Calculated properties

BaTi2Nb2O6 in #123; r2SCAN+U; energy above hull (E_hull) 41 meV per atom; D(EF) 0.16 per eV per atom; band-structure Sommerfeld coefficient γ_band 4.1 mJ/(mol K²); ρ 6.18 g cm⁻³
Y4InSn3 in #25; DFT-r2SCAN; energy above hull (E_hull) 19 meV per atom; cohesive energy Ec 4.39 eV/atom; D(EF) 0.58 per eV per atom; band-structure Sommerfeld coefficient γ_band 10.88 mJ/(mol K²); ρ 6.19 g cm⁻³; SOC-corrected formation energy -0.811 eV/atom
Bi3Te in #59; r2SCAN+rVV10; energy above hull (E_hull) 104 meV per atom; cohesive energy Ec 2.55 eV/atom; D(EF) 0.67 per eV per atom; band-structure Sommerfeld coefficient γ_band 6.36 mJ/(mol K²); ρ 9.34 g cm⁻³
AuSb2As in #8; DFT-r2SCAN; energy above hull (E_hull) 49 meV per atom; cohesive energy Ec 2.84 eV/atom; D(EF) 0.34 per eV per atom; band-structure Sommerfeld coefficient γ_band 3.24 mJ/(mol K²); ρ 8.89 g cm⁻³; SOC-corrected formation energy 0.001 eV/atom
SrMnRhAs2 in #119; DFT-r2SCAN; energy above hull (E_hull) 61 meV per atom; cohesive energy Ec 4.09 eV/atom; D(EF) 0.42 per eV per atom; band-structure Sommerfeld coefficient γ_band 4.95 mJ/(mol K²); ρ 6.50 g cm⁻³
Cs2Cu3ZnF12 in #166; DFT-r2SCAN; energy above hull (E_hull) 0.0 meV per atom; cohesive energy Ec 3.65 eV/atom; D(EF) 0.24 per eV per atom; band-structure Sommerfeld coefficient γ_band 10.1 mJ/(mol K²); ρ 4.65 g cm⁻³
La3Ru8P8 in #123; DFT-r2SCAN; energy above hull (E_hull) 34 meV per atom; cohesive energy Ec 5.71 eV/atom; D(EF) 0.38 per eV per atom; band-structure Sommerfeld coefficient γ_band 17.3 mJ/(mol K²); ρ 6.99 g cm⁻³
MgFeRh4Zn2 in #123; DFT-r2SCAN; energy above hull (E_hull) 6 meV per atom; cohesive energy Ec 4.31 eV/atom; D(EF) 0.42 per eV per atom; band-structure Sommerfeld coefficient γ_band 7.92 mJ/(mol K²); ρ 9.52 g cm⁻³
CaRhIrGa2 in #119; DFT-r2SCAN; energy above hull (E_hull) 0.0 meV per atom; cohesive energy Ec 4.79 eV/atom; D(EF) 0.23 per eV per atom; band-structure Sommerfeld coefficient γ_band 2.70 mJ/(mol K²); ρ 8.69 g cm⁻³; SOC-corrected formation energy -0.712 eV/atom
CrNiRh in #44; DFT-r2SCAN; energy above hull (E_hull) 64 meV per atom; cohesive energy Ec 4.56 eV/atom; D(EF) 0.88 per eV per atom; band-structure Sommerfeld coefficient γ_band 6.24 mJ/(mol K²); ρ 9.53 g cm⁻³
Zn2InSn2 in #127; DFT-r2SCAN; energy above hull (E_hull) 170 meV per atom; cohesive energy Ec 2.21 eV/atom; D(EF) 0.36 per eV per atom; band-structure Sommerfeld coefficient γ_band 4.20 mJ/(mol K²); ρ 7.27 g cm⁻³; SOC-corrected formation energy 0.169 eV/atom
Mg3Ru in #59; DFT-r2SCAN; energy above hull (E_hull) 86 meV per atom; cohesive energy Ec 2.86 eV/atom; D(EF) 0.35 per eV per atom; band-structure Sommerfeld coefficient γ_band 3.28 mJ/(mol K²); ρ 4.20 g cm⁻³
TiSb3S8 in #166; r2SCAN+rVV10; energy above hull (E_hull) 61 meV per atom; cohesive energy Ec 3.68 eV/atom; D(EF) 0.26 per eV per atom; band-structure Sommerfeld coefficient γ_band 7.2 mJ/(mol K²); ρ 4.05 g cm⁻³; SOC-corrected formation energy -0.518 eV/atom
Ni2Cu2AuZn2 in #12; DFT-r2SCAN; energy above hull (E_hull) 88 meV per atom; cohesive energy Ec 3.43 eV/atom; D(EF) 0.46 per eV per atom; band-structure Sommerfeld coefficient γ_band 7.70 mJ/(mol K²); ρ 10.84 g cm⁻³; SOC-corrected formation energy -0.086 eV/atom
Pd7ZnAs2 in I4/mmm; DFT-r2SCAN; energy above hull (E_hull) 18 meV per atom; cohesive energy Ec 3.99 eV/atom; D(EF) 0.35 per eV per atom; band-structure Sommerfeld coefficient γ_band 8.3 mJ/(mol K²); ρ 10.08 g cm⁻³
CuAu2GeSe4 in #82; DFT-r2SCAN; energy above hull (E_hull) 103 meV per atom; cohesive energy Ec 3.22 eV/atom; D(EF) 0.62 per eV per atom; band-structure Sommerfeld coefficient γ_band 11.76 mJ/(mol K²); ρ 7.42 g cm⁻³; SOC-corrected formation energy -0.120 eV/atom